Simulation summary

MoOF4 [P21/c] was studied in r2SCAN+rVV10, where its distance to the convex hull equals 0.0 meV per atom, its cohesive energy E_c equals 4.70 eV per atom and its theoretical density equals 3.71 g/cm^3.

Within hybrid DFT (HSE06), C12H8CuN4O2 [P21] is found to have a theoretical direct band gap of 3.34 eV.

SrPd2GeSi [P4/nmm] was studied in DFT (r2SCAN), where its Pd 4d PDOS per atom integrated over occupied states equals 9.3, its E_F-referenced center of mass of the occupied Pd 4d partial DOS equals -3.71 eV, its Ge 4s PDOS per atom integrated over occupied states equals 1.6, its E_F-referenced center of mass of the occupied Ge 4s partial DOS equals -8.43 eV, its Ge 4p PDOS per atom integrated over occupied states equals 2.9 and its E_F-referenced center of mass of the occupied Ge 4p partial DOS equals -3.00 eV.

Within MS-B86bl, antiperovskite Mg3NAs [Pm-3m] (under 10 GPa) is found to have a volume per atom of 13.9 Å³ per atom.

SnSe2O6 [P2_1/c] (+1.2% (100) biaxial strain) was studied in DFT-LDA, where its E(ε) − E(0) equals 0.607 meV per atom and its mean in-plane stress σ_∥ (positive = tensile) equals 0.641 GPa.

La2InSb [Cmcm] was studied in r2SCAN+rVV10, where its magnitude of the Sb quadrupole coupling constant equals 50.4 MHz and its highest NQR transition frequency for Sb equals 15.1 MHz.

Within SCAN, vanadium incorporated on the titanium sublattice in TiW2 [Fd-3m] (substituted fraction x = 1/8) is found to have a DOS within ~0.4 eV of E_F of 0.528 states/eV per atom.

MnV5(PO4)6 [P1] was studied in hybrid DFT (HSE06), where its size of the largest magnetic moment inside any manganese atomic sphere equals 4.10 Bohr magnetons and its size of the largest magnetic moment inside any vanadium atomic sphere equals 1.75 Bohr magnetons.

IrSbS [Pca2_1] was studied in hybrid DFT (HSE06), where its enthalpy of formation equals -0.67 eV per atom.

Within hybrid DFT (HSE06), CuCPS [R3m] (R3m ordered phase, 55% dissimilar pairs) is found to have a theoretical VBM–CBM gap of 0.72 eV.

YNb2Fe9 [R-3m] was studied in PBEsol+DMFT at 600 K with a fixed double counting, where its proportion of states on the magnetic ions at the poorer edge of the DMFT band gap, defined as 0 if the gap is absent or set by a broad band equals 0.00 % and its mean long-time local moment on iron in dynamical mean-field theory equals 1.17 Bohr magnetons.

Within r2SCAN+rVV10, Tl2HgSnSe4 [I-42m] is found to have an avg. on-site spring constant k of Tl of 24 N/m, an avg. on-site spring constant k of Hg of 61 N/m, an avg. on-site spring constant k of Sn of 186 N/m and an avg. on-site spring constant k of Se of 85 N/m.